Formula & Symmetry & Case & Theory & Remark & Result \\
\hline
double perovskite lanthanum magnesium titanate & - & H$_{\mathrm{i}}$ & r²SCAN with HSE06 band edges & further charges may be stable & transition level above valence band (+1/-1) 4.05 eV; transition level below conduction band (+1/-1) 0.89 eV \\
Cu$_2$CdGeTeS$_3$ & Cm, #8 & V$_{\mathrm{Cu}}$ & HSE06 hybrid DFT & - & transition level above valence band (0/-1) 0.05 eV; transition level below conduction band (0/-1) 1.15 eV \\
α-silver antimony disulfide & C2/c, #15 & Sb$_{\mathrm{Ag}}$, on the 4e position, fractional coordinates 0, 0.49, 0.25 & r²SCAN with HSE06 band edges & - & transition level above valence band (+2/0) 1.08 eV; transition level below conduction band (+2/0) 1.04 eV; transition level above valence band (0/-1) 1.64 eV; transition level below conduction band (0/-1) 0.48 eV; transition level above valence band (-1/-2) 1.65 eV; transition level below conduction band (-1/-2) 0.47 eV \\
4H-carborundum & P6$_3$mc, #186 & Ca$_{\mathrm{C}}$, Wyck. 2b, frac. coords. 1/3 2/3 0.44 & HSE06 hybrid DFT & - & transition level above valence band (+4/+3) 0.45 eV; transition level below conduction band (+4/+3) 2.69 eV; transition level above valence band (+3/+2) 1.00 eV; transition level below conduction band (+3/+2) 2.14 eV; transition level above valence band (0/-2) 2.79 eV; transition level below conduction band (0/-2) 0.35 eV \\
2H-tungsten(IV) selenide & P6$_3$/mmc, #194 & O$_{\mathrm{Se}}$-H$_{\mathrm{i}}$ complex & HSE06 hybrid DFT & - & transition level above valence band (+1/0) 1.31 eV; transition level below conduction band (+1/0) 0.13 eV; transition level above valence band (0/-1) 1.42 eV; transition level below conduction band (0/-1) 0.03 eV \\
Sr$_2$RhTaO$_6$ & I4/m, #87 & O$_{\mathrm{i}}$ & HSE06 hybrid DFT & further charges may be stable & transition level above valence band (0/-2) 1.82 eV; transition level below conduction band (0/-2) 1.20 eV \\
WZ indium(III) arsenide & - & As$_{\mathrm{i}}$ & r²SCAN+rVV10 with HSE06 band edges & - & transition level above valence band (+1/0) 0.36 eV; transition level below conduction band (+1/0) 0.10 eV \\
Ga7AlAs8 & F-43m & interstitial As & r²SCAN with HSE06 band edges & - & transition level above valence band (+1/0) 0.71 eV; transition level below conduction band (+1/0) 0.75 eV; transition level above valence band (0/-1) 0.91 eV; transition level below conduction band (0/-1) 0.55 eV \\
La3CuSiSe7 & P63 & Cu vacancy & DD-RSH-CAM & further charges may be stable & transition level above valence band (+1/0) 0.26 eV; transition level below conduction band (+1/0) 2.21 eV; transition level above valence band (0/-1) 0.44 eV; transition level below conduction band (0/-1) 2.04 eV \\
Ta$_2$RuPtSn$_2$ & I$\bar{4}$2d, #122 & V$_{\mathrm{Ta}}$ & r²SCAN with HSE06 band edges & - & transition level above valence band (-2/-3) 0.85 eV; transition level below conduction band (-2/-3) 0.59 eV \\
Gd2S3-type Y2O3 & Pnma & Ca on Y's site, site 4c at 0.18 0.25 0.2 & HSE06 hybrid DFT & - & transition level above valence band (+1/-1) 0.77 eV; transition level below conduction band (+1/-1) 3.51 eV \\
SrBi6O4(PO4)4 & P-1 & interstitial H & DD-RSH-CAM & - & transition level above valence band (+1/-1) 4.52 eV; transition level below conduction band (+1/-1) 1.53 eV \\
Ca2Pb & Pnma & interstitial H & r²SCAN with HSE06 band edges & - & transition level above valence band (0/-1) 0.01 eV; transition level below conduction band (0/-1) 0.36 eV \\
MgZnSe2 & Cm & Zn on Se's site, site 2a at 0.93 0 0.32 & r²SCAN+rVV10 with HSE06 band edges & further charges may be stable & transition level above valence band (+2/+1) 1.36 eV; transition level below conduction band (+2/+1) 1.64 eV; transition level above valence band (+1/0) 1.61 eV; transition level below conduction band (+1/0) 1.38 eV; transition level above valence band (0/-1) 2.64 eV; transition level below conduction band (0/-1) 0.36 eV \\
glassy TiO$_2$ & - & Cl$_{\mathrm{O}}$, arithmetic mean over sites & HSE06 hybrid DFT & this method failed its lab check; a learned potential made the glass; the carrier often lies away from the defect & transition level above valence band (+1/-1) 3.60 eV; transition level below conduction band (+1/-1) 0.64 eV \\
MgZn3Se4 & I-42m & Zn on Se's site & r²SCAN with HSE06 band edges & - & transition level above valence band (+2/+1) 1.41 eV; transition level below conduction band (+2/+1) 1.27 eV; transition level above valence band (+1/0) 1.61 eV; transition level below conduction band (+1/0) 1.06 eV; transition level above valence band (0/-1) 2.41 eV; transition level below conduction band (0/-1) 0.26 eV \\